DFT results

According to LDA, an As dopant on a S site (AsS) (site 2 of 3) in a sheet of Pt2HfS3Se3 (1 in every 9 substituted) (remark: doubtful: it includes the strain energy of another functional's geometry) has a substitution energy of 0.80 eV.
According to PBEsol, a Se dopant on an As site (SeAs) (next to 3 As and 1 Fe) in FeAs4 in C2/m, #12 (1 in every 24 substituted) has a substitution energy of 0.43 eV.
At the r2SCAN level, a Ga dopant on an In site (GaIn) (site 2 of 2) in CrIn2ScO6 in R3, #146 (1 in every 8 substituted) shows a substitution energy of -0.23 eV.
At the PET-OMat-S (machine-learned potential) level, a P dopant on a Te site (PTe) in OsSc6Te2 in P-62m, #189 (1 in every 6 substituted) shows a substitution energy of -0.45 eV.
According to r2SCAN+rVV10, a Zr dopant on a Fe site (ZrFe) in rhombohedral FeBiO3 (1 in every 8 substituted) has a substitution energy of -4.58 eV.
According to PBEsol, an I dopant on a S site (IS) (site 1 of 2) in Sc8As3SeS4 in R-3m, #166 (1 in every 8 substituted) has a substitution energy of 3.11 eV.
According to r2SCAN, a Rh dopant on a vanadium site (Rh_{V}) in VSe in P63/mmc, #194 (1 in every 18 substituted) (remark: not the ground state) has a substitution energy of 1.19 eV.
According to PBEsol, a P dopant on an O site (PO) (site 3 of 5) in TiBaO3 in C2221, #20 (1 in every 18 substituted) has a substitution energy of 6.59 eV.
At the PET-OMat-S (machine-learned potential) level, a Sb dopant on a Cu site (SbCu) in CuBC4N4 in P-43m, #215 (1 in every 4 substituted) shows a substitution energy of 2.70 eV.
According to WC, a Se dopant on a Sb site (SeSb) in Al2PSb in I-42d, #122 (1 in every 10 substituted) (remark: doubtful: it includes the strain energy of another functional's geometry) has a substitution energy of -0.41 eV.
At the r2SCAN level, a Mg dopant on an Ag site (MgAg) in SnAgPt6 in P4/mmm, #123 (1 in every 4 substituted) shows a substitution energy of -2.68 eV.
According to r2SCAN, a Cl dopant on an I site (ClI) (3-fold site) in SrI2 in Pbca, #61 (1 in every 16 substituted) has a substitution energy of -0.86 eV.
According to MACE-MPA-0 (machine-learned potential), a Cl dopant on a S site (ClS) in W2Nb2STe7 in P3m1, #156 (1 in every 4 substituted) (remark: doubtful: it includes the strain energy of another functional's geometry) has a substitution energy of 0.71 eV.
According to PBEsol, a Pb dopant on a Mo site (PbMo) in A15 AlMo3 in Pm-3n, #223 (1 in every 24 substituted) has a substitution energy of 3.74 eV.
According to HSE06, a Pb dopant on a Mg site (PbMg) in Pt2Mg in I41/amd, #141 (1 in every 8 substituted) (remark: doubtful) has a substitution energy of 1.68 eV.